Computed values

Formula & Space group & Method & Permittivity at 633 nm (ε1) & Permittivity at 633 nm (ε2) \\
\hline
orthorhombic CaPdAg$_2$ & Cmcm, orthorhombic & r2SCAN & -6.6 & 9.1 \\
tetragonal Rh$_5$AuIn$_4$ & P4/mmm, tetragonal & r2SCAN & -0.96 & 18 \\
orthorhombic Y$_3$Al$_5$ & Cmcm, orthorhombic & r2SCAN & -1.5 & 15 \\
tetragonal Ti$_4$Nb$_2$In$_2$C & I4/mmm, tetragonal & r2SCAN & 3.1 & 22 \\
orthorhombic ordered Mg$_{0.25}$Zn$_{0.75}$Ag & Pmm2, orthorhombic & r2SCAN & -14 & 13 \\
tetragonal SrPd$_3$As & P4/nmm, tetragonal & r2SCAN & 1.6 & 17 \\
MgRuIn4 & I4/mcm & r2SCAN & 1.5 & 18 \\
rhombohedral Y$_3$Cu$_2$Al$_7$ & R$\bar{3}$m, rhombohedral & r2SCAN & 1.7 & 30 \\
rhombohedral CaCr$_4$O$_8$ & R$\bar{3}$m, rhombohedral & r2SCAN+U & 3.4 & 1.1 \\
Li2Sc2IrPdSn2 & P-4m2 & r2SCAN & 20 & 8.3 \\
monoclinic Ti$_5$TaC$_6$ & C2/m, monoclinic & r2SCAN & 10 & 17 \\
tetragonal La$_2$CoZnIn & P4/mmm, tetragonal & r2SCAN & -5.0 & 16 \\